At the PBEsol+DMFT level, IrNi6Ag in Fmmm shows a Sommerfeld coefficient of 83.12 mJ/(mol K²).
According to r2SCAN, ZnB2O4 in C2/c has a vibrational entropy at 50 K of 4.2 J/(mol K), a vibrational entropy at 100 K of 16.8 J/(mol K), a vibrational entropy at 200 K of 47.6 J/(mol K), a vibrational entropy at 298 K of 79.8 J/(mol K), a vibrational entropy at 600 K of 164.5 J/(mol K) and a vibrational entropy at 1000 K of 242.9 J/(mol K).
According to r2SCAN, ordered CoSb0.75As0.25 in Pmm2 has an energy above the ground-state hull of 93 meV per atom, an E_coh per atom of 3.71 eV atom⁻¹, a N(EF) of 0.49 per eV per atom, a Sommerfeld parameter γ from the bare DOS at EF of 2.28 mJ/(mol K²), a ρ of 8.78 g/cm³ and a formation enthalpy with spin-orbit coupling of -0.031 eV atom⁻¹.
According to PBEsol+DMFT, Co3Fe in I4/mmm has a Sommerfeld coefficient of 56.56 mJ/(mol K²).
At the r2SCAN level, Y2Sc2C in P-3m1 shows an energy above the ground-state hull of 75 meV per atom, an E_coh per atom of 5.05 eV atom⁻¹, a N(EF) of 0.54 per eV per atom, a Sommerfeld parameter γ from the bare DOS at EF of 6.30 mJ/(mol K²) and a ρ of 3.92 g/cm³.
At the r2SCAN level, Ga2CoNb in P4/mmm shows an energy above the ground-state hull of 91 meV per atom, an E_coh per atom of 4.46 eV atom⁻¹, a N(EF) of 0.32 per eV per atom, a Sommerfeld parameter γ from the bare DOS at EF of 3.00 mJ/(mol K²) and a ρ of 8.66 g/cm³.
At the r2SCAN level, PtRh5Ti6 in Immm shows an energy above the ground-state hull of 30 meV per atom, an E_coh per atom of 5.90 eV atom⁻¹, a N(EF) of 0.91 per eV per atom, a Sommerfeld parameter γ from the bare DOS at EF of 25.7 mJ/(mol K²), a ρ of 9.29 g/cm³ and a formation enthalpy with spin-orbit coupling of -0.814 eV atom⁻¹.
At the r2SCAN level, DyCo(CN)6 in P63/mmc shows a vibrational entropy at 50 K of 28 J/(mol K), a vibrational entropy at 100 K of 84 J/(mol K), a vibrational entropy at 200 K of 190 J/(mol K), a vibrational entropy at 298 K of 277 J/(mol K), a vibrational entropy at 600 K of 463 J/(mol K) and a vibrational entropy at 1000 K of 617 J/(mol K).
At the r²SCAN+rVV10 level, Bi2Au3Sb2 in C2/m shows an energy above the ground-state hull of 46 meV per atom, an E_coh per atom of 3.14 eV atom⁻¹, a N(EF) of 0.38 per eV per atom, a Sommerfeld parameter γ from the bare DOS at EF of 6.23 mJ/(mol K²), a ρ of 11.51 g/cm³ and a formation enthalpy with spin-orbit coupling of 0.030 eV atom⁻¹.
According to r2SCAN, V2ZnS4 in Ima2 has a vibrational entropy at 50 K of 9.8 J/(mol K), a vibrational entropy at 100 K of 43.4 J/(mol K), a vibrational entropy at 200 K of 118.3 J/(mol K), a vibrational entropy at 298 K of 176.4 J/(mol K), a vibrational entropy at 600 K of 290.5 J/(mol K) and a vibrational entropy at 1000 K of 378.0 J/(mol K).
At the r2SCAN level, Pd6YP4 in P-6m2 shows an energy above the ground-state hull of 103 meV per atom, an E_coh per atom of 4.50 eV atom⁻¹, a N(EF) of 0.36 per eV per atom, a Sommerfeld parameter γ from the bare DOS at EF of 9.3 mJ/(mol K²) and a ρ of 8.30 g/cm³.
At the PBEsol+DMFT level, MoTi6Sb2 in P-62m shows a Sommerfeld coefficient of 20.304 mJ/(mol K²).
According to r2SCAN, Ba3InB3O9 in R-3 has a vibrational entropy at 50 K of 29 J/(mol K), a vibrational entropy at 100 K of 98 J/(mol K), a vibrational entropy at 200 K of 227 J/(mol K), a vibrational entropy at 298 K of 328 J/(mol K), a vibrational entropy at 600 K of 547 J/(mol K) and a vibrational entropy at 1000 K of 733 J/(mol K).
According to r²SCAN+rVV10, La8SiSb5 in I-4 has an energy above the ground-state hull of 12 meV per atom, an E_coh per atom of 5.00 eV atom⁻¹, a N(EF) of 1.08 per eV per atom, a Sommerfeld parameter γ from the bare DOS at EF of 35.6 mJ/(mol K²), a ρ of 6.53 g/cm³ and a formation enthalpy with spin-orbit coupling of -1.245 eV atom⁻¹.
At the r2SCAN level, cubic TiLaO3 in Pm-3m shows an energy above the ground-state hull of 42 meV per atom, an E_coh per atom of 6.91 eV atom⁻¹, a N(EF) of 0.41 per eV per atom, a Sommerfeld parameter γ from the bare DOS at EF of 4.85 mJ/(mol K²) and a ρ of 6.41 g/cm³.
At the r2SCAN level, VTaLaGe2 in I-4m2 shows an energy above the ground-state hull of 90 meV per atom, an E_coh per atom of 5.43 eV atom⁻¹, a N(EF) of 0.47 per eV per atom, a Sommerfeld parameter γ from the bare DOS at EF of 5.50 mJ/(mol K²), a ρ of 8.57 g/cm³ and a formation enthalpy with spin-orbit coupling of -0.572 eV atom⁻¹.